InAlAs2 in R3m, interstitial H | DFT-HSE06 | transition level above valence band (+1/-1) 0.62 eV | transition level below conduction band (+1/-1) 0.76 eV
CrTeSe in P3m1 | r2SCAN+rVV10 | volume 23.3 Å³ per atom
zincblende Si0.5Ge0.5, defect pair of a germanium vacancy and a substitutional arsenic impurity at the silicon site, compositionally ordered alloy | DFT-r2SCAN (remark: As_Si–v_Ge(+1) can rearrange into a lower defect; As_Si–v_Ge(0) can rearrange into a lower defect; at or just beyond a band edge in HSE06) | transition level above valence band (+1/0) -0.06 eV
ScZrRuRh in P4mm | MACE-MPA-0 (machine-learned potential) (remark: without LO-TO splitting) | top optical phonon 269 cm⁻¹
InGa5P4As2 in Pm, neutral gallium vacancy (site 1 of 5), vs. pure elements, 24 atoms/cell | PET-MAD-S 1.6 (machine-learned potential) | defect formation energy 4.18 eV
Ta4WS8 in P6_3/mmc | DFT-r2SCAN | states at the Fermi level per eV per atom of its element (W 5d) 0.30 | states at the Fermi level per eV per atom of its element (Ta 5d) 0.067 | states at the Fermi level per eV per atom of its element (S 3p) 0.029
Zn3CrN4 in Pmn2_1 | DFT-r2SCAN | volume 11.3 Å³ per atom
Ce2Co3Ge5 in Ibam | DFT-r2SCAN | shear modulus 67.5 GPa | Young's modulus 167 GPa | Poisson ratio 0.24 | density 8.14 g/cm³ | hydrostatic bulk modulus 107 GPa | universal anisotropy index 0.20
SrAg8Al4 in I4/mmm | DFT-r2SCAN | permittivity at 633 nm (ε1) -14 | permittivity at 633 nm (ε2) 17
TaV4CN4 in P3m1 | SevenNet-0 (machine-learned potential) | volume 9.4 Å³ per atom
Co10GeB3 in Fm-3m | DFT-r2SCAN (remark: has imaginary modes) | most imaginary phonon frequency -191 cm-1 | highest phonon frequency 603 cm-1
Sm3Si2O6Cl5 in C2/m | DFT-r2SCAN | bulk over shear modulus 1.85 | longitudinal sound speed 4.74 km/s | transverse sound speed 2.65 km/s | mean sound speed 2.95 km/s | Debye temperature 322 K | minimum lattice thermal conductivity 0.75 W/(m K)
Al2VF9 in P-3m1 | r2SCAN+U | energy of formation -3.63 eV per atom
Zr2VZn in P4/mmm | DFT-PBEsol | lowest optical phonon at the zone centre (negative if imaginary) 126.9 cm⁻¹
K3Mn2O8 in R-3m | r2SCAN+U | interband ε2 (0.5 eV) 1.2 | interband ε2 (0.75 eV) 0.16 | interband ε2 (1 eV) 0.00 | interband ε2 (1.25 eV) 0.00 | interband ε2 (1.5 eV) 0.00 | interband ε2 (2 eV) 0.40
U3Ni5Al19 in Cmcm | DFT-r2SCAN | states at the Fermi level per eV per atom of its element (U 6d) 0.38 | states at the Fermi level per eV per atom of its element (U 5f) 1.14 | states at the Fermi level per eV per atom of its element (Ni 3d) 0.18 | states at the Fermi level per eV per atom of its element (Al 3p) 0.15